Calculated properties

| crystal | symmetry | case | theory | relative change in resistivity for a tenfold reduction in the assumed scattering rate [%] | paramagnetic-state electron thermal conductivity at 600 K from dynamical mean-field theory [W/(m K)] |
|---|---|---|---|---|---|
| CoNi8 | I4/mmm | double counting: fixed, bands: r2scan, kelvin: 600 | r2SCAN+DMFT at 600 K with a fixed double counting | 37 | 52.6 |